DFT results

## Gd2SnO5 (Pnma)
r²SCAN+rVV10 results
remark: the magnetic order is undecided
total spin moment per formula unit: 0.00 μB

## K2PuCl6 (C2/m)
HSE12 results
total magnetic moment per formula unit: 4.00 μB

## Ti2NbSb (P4/mmm)
r2SCAN results
remark: the magnetic order is undecided
magnetic moment: 0.23 μB/formula unit

## Sc6Ir2B (P-62m)
r2SCAN results
total spin moment: 1.59 μB per formula unit

## ZnCoSi2O6 (C2/c)
HSE06 results
remark: the magnetic order is undecided
magnetic moment per formula unit: 0.00 μB

## CrWO5 (P4/n)
r2SCAN results
remark: other calculations of this phase find no net moment
total spin moment: 2.00 μB/formula unit

## Sr(OH)2·2H2O (C2)
r²SCAN+rVV10 results
net moment m per formula unit: 0.00 μ_B

## bilayer manganite Sr2NdMn2O7
r2SCAN results
remark: 4f moments left out; the magnetic order is undecided
net moment: 7.00 μB/formula unit

## Ac5Sb4F3 (P-1)
r²SCAN+rVV10 results
total spin moment: 0.00 μB per formula unit

## Ag3AlP2 (P6_3/mmc)
r²SCAN+rVV10 results
net magnetic moment: 0.00 μB per formula unit

## FeRhPt4 (Amm2)
r2SCAN results
remark: another spin order may be lower
total magnetic moment per formula unit: 6.16 μB

## NiRuF6 (P312)
OFR2 results
remark: another spin order may be lower
net magnetic moment: 4.0 μB per formula unit

## Mg2ZnWO6 (R3)
HSE06 results
total magnetic moment per formula unit: 0.00 μB

## ZrRe4B5 (Cmcm)
r2SCAN results
total magnetic moment: 0.00 μB per formula unit

## BaCoIO6 (P312)
r²SCAN+U results
total magnetic moment: 0.00 μB per formula unit

## BeAl2SiO6 (C2)
r²SCAN+rVV10 results
total magnetic moment: 0.00 μB per formula unit

## Mg4Bi3 (R3c)
PBE results
magnetic moment per formula unit: 0.00 μB

## K2NaGaAs2 (Ibam)
rev-vdW-DF2 results
total spin moment: 0.00 μB/formula unit

## TaNi13Pd2Al4 (P4/mmm)
r2SCAN results
remark: the magnetic order is undecided
magnetic moment per formula unit: 2.51 μB

## Li5CoSeO2 (P4/mmm)
AM05+U+SOC results
remark: another spin order may be lower
magnetic moment per formula unit: 2.00 μB

## Mg5Zr2Sb4 (P-4m2)
PBEsol results
total spin moment per formula unit: 0.00 μB

## Li2Ge(CN2)2 (P-3m1)
r²SCAN+rVV10 results
total magnetic moment: 0.00 μB per formula unit

## Na2BaMnP2O8 (P-3m1)
PBEsol results
remark: other calculations of this phase find no net moment
magnetic moment: 5.00 μB per formula unit

## NdNb2O6F (Imma)
r2SCAN results
remark: 4f moments left out
magnetic moment: 0.00 μB/formula unit